Simulation summary

- sapphire (Al2O3), C-for-Al substitution next to a Ge-for-Al substitution: hybrid DFT (HSE06) (remark: C_Al–Ge_Al(-6) has rearranged away from the named sites; some electrons of C_Al–Ge_Al(-6) may be the host's own; C_Al–Ge_Al(-6) may not be converged; shallow levels aren't counted) most negative thermodynamically stable charge state -6 e
- ordered Hf0.5Zr0.5O2 in Pc, La-for-Zr substitution next to an Y-for-Hf substitution, alloy with ordered site occupancy: hybrid DFT (HSE06) (remark: shallow levels aren't counted) most negative thermodynamically stable charge state -2 e